DFT results

## AgAlSiTe4 (I-4), +0.8% uniaxial strain along [001]
LAK results
volume: 33.1 Å³/atom

## Sr2Rh (Fm-3m)
DFT (PBEsol) results
volume: 31.4 Å³/atom

## hexagonal CGaNbTi (P6_3mc)
DFT (r2SCAN) results
volume: 14.0 Å³/atom

## trigonal Ca3Bi2 (calcium bismuthide) (P-3m1)
DFT (PBEsol) results
volume: 33.8 Å³/atom

## triclinic C19H12BrN (P-1)
r²SCAN+rVV10 results
volume: 9.9 Å³/atom

## HgF2·H2O (P21)
r²SCAN+rVV10 results
volume: 10.3 Å³/atom

## trigonal BeBi2Sn (P3m1)
r²SCAN+rVV10 results
volume: 28.6 Å³/atom

## tetragonal In3S6Sc (I4_1/amd)
r²SCANh results
volume: 23.6 Å³/atom

## monoclinic ordered Sn0.375Si0.375Ge0.25 (Cm)
DFT (PBEsol) results
volume: 25.8 Å³/atom

## BaMgZn2Al (I-4m2)
DFT (r2SCAN) results
volume: 23.9 Å³/atom

## monoclinic Al4IrNi2Pt (C2/m)
DFT (r2SCAN) results
volume: 13.0 Å³/atom

## rhombohedral Ca3MoO6 (R-3)
r²SCANh results
volume: 13.7 Å³/atom

## rhombohedral BaCu2Ga (R-3m)
DFT (r2SCAN) results
volume: 22.5 Å³/atom

## monoclinic Al2Cu2SSe3 (C2)
r²SCANh results
volume: 20.7 Å³/atom

## Cd4TeSe3 (P-43m)
r²SCAN+rVV10 results
volume: 29.9 Å³/atom

## TlLaTiS4 (P21/m)
r²SCAN+rVV10 results
volume: 26.6 Å³/atom